Simulation summary

- Cr5PbS8 [C2/m, no. 12]: DFT (r2SCAN) ΔE_hull 0.0 meV atom⁻¹, cohesive energy per atom 4.13 eV/atom, electronic density of states at the Fermi level N(E_F) 0.22 per eV per atom, band-structure Sommerfeld coefficient γ_band 7.1 mJ/(mol K²), D_calc 4.56 g/cm^3, DFT+SOC formation energy -0.982 eV/atom
- La2Ir3CuAs4 [P-4m2]: DFT (r2SCAN) ΔE_hull 42 meV atom⁻¹, cohesive energy per atom 5.32 eV/atom, electronic density of states at the Fermi level N(E_F) 0.45 per eV per atom, band-structure Sommerfeld coefficient γ_band 10.6 mJ/(mol K²), D_calc 10.76 g/cm^3, DFT+SOC formation energy -0.852 eV/atom